Simulation summary

Calculations on TaNb$_{4}$TiC$_{3}$ (Cm) with SevenNet-0 (machine-learned potential) yield a unit cell volume of 253.9 Å³ and a number of atoms in the cell of 18.
With DFT-PBEsol, we obtain for Zn$_{5}$S$_{3}$Se$_{2}$ (Imm2) a unit cell volume of 407.7 Å³, a number of formula units Z of 2 and a volume per atom of 20.39 Å³.
With r2SCAN+rVV10, we obtain for Cs$_{3}$PS$_{4}$ (I$\bar{4}$3m) a unit cell volume (Z = 2) of 554.4 Å³ and a volume per atom of 34.65 Å³.
Calculations on double perovskite WCdBa2O6 with PET-OMat-S (machine-learned potential) yield a unit cell volume (40 atoms) of 612.1 Å³.
Calculations on Mo$_{2}$RhAl (P4/mmm) with DFT-r2SCAN yield a unit cell volume of 59.08 Å³ and a number of atoms in the cell of 4.
With r2SCAN+rVV10, we obtain for BaSrHf2O6 (I-42m) a unit cell volume (20 atoms) of 280.4 Å³ and a volume per atom of 14.02 Å³.
Calculations on Zr$_{2}$CoCuSn$_{2}$ (P$\bar{4}$m2) with DFT-PBEsol yield a unit cell volume (Z = 1) of 113.5 Å³ and a volume per atom of 18.92 Å³.
With MS0, we obtain for TaMo$_{3}$ (Fm$\bar{3}$m) a unit cell volume of 255.4 Å³, a number of formula units Z of 4 and a volume per atom of 15.96 Å³.
Calculations on CoPtS$_{2}$Br$_{2}$ (R$\bar{3}$m) with r2SCAN+rVV10 yield a unit cell volume (hexagonal axes, Z = 3) of 390.6 Å³ and a volume per atom of 21.70 Å³.
Calculations on WSe$_{3}$ (P$\bar{4}$2$_{1}$m) with rev-vdW-DF2 yield a unit cell volume (16 atoms) of 478.8 Å³ and a volume per atom of 29.93 Å³.
Calculations on Pd$_{6}$Ge$_{2}$Si (P$\bar{6}$) with DFT (LDA) yield a unit cell volume of 127.8 Å³ and a number of formula units Z of 1.
Calculations on SrCeN$_{2}$ (R3m) with DFT-r2SCAN yield a unit cell volume (hexagonal axes, Z = 12) of 833.8 Å³.
Calculations on antifluorite Rb$_{2}$S (Fm$\bar{3}$m) with r2SCAN+rVV10 yield a unit cell volume of 457.8 Å³ and a number of atoms in the cell of 12.
Calculations on ScRh2PtB (P4/mmm) with mBEEF yield a unit cell volume of 69.14 Å³ and a number of formula units Z of 1.
With DFT-r2SCAN, we obtain for VCrMnAl (F$\bar{4}$3m) a unit cell volume of 209.6 Å³, a number of formula units Z of 4 and a volume per atom of 13.10 Å³.
Calculations on Bi$_{4}$O$_{7}$ (P$\bar{1}$) with MACE-MPA-0+D3(BJ) (machine-learned potential) yield a unit cell volume (Z = 2) of 343.9 Å³.
Calculations on HfZr$_{2}$N$_{3}$ (C2/m) with PET-MAD-S 1.6 (machine-learned potential) yield a unit cell volume of 287.9 Å³, a number of formula units Z of 4 and a volume per atom of 11.99 Å³.
With HSE06+D3, we obtain for LaHBr$_{2}$ (R3m) a unit cell volume (hexagonal axes, 12 atoms) of 312.3 Å³.
Calculations on IrCo$_{5}$Ag$_{2}$ (Amm2) with DFT-PBEsol yield a unit cell volume of 202.3 Å³ and a number of formula units Z of 2.
Calculations on Mg$_{5}$Y (C2/m) with DFT-r2SCAN yield a unit cell volume of 293.2 Å³, a number of formula units Z of 2 and a volume per atom of 24.43 Å³.
Calculations on C15 YIr2 (Fd-3m) with B3LYP yield a unit cell volume (24 atoms) of 442.1 Å³.
Calculations on ZrSi3C2Ge2 (P3m1) with DFT-PBEsol yield a unit cell volume (8 atoms) of 118.0 Å³.
Calculations on HfTi$_{3}$C$_{4}$ (Pm$\bar{3}$m) with DFT-PBEsol yield a unit cell volume of 84.45 Å³ and a number of formula units Z of 1.
With DFT-PBEsol, we obtain for H8Zn3P2O12 (P21/c) a unit cell volume (Z = 2) of 429.7 Å³ and a volume per atom of 8.593 Å³.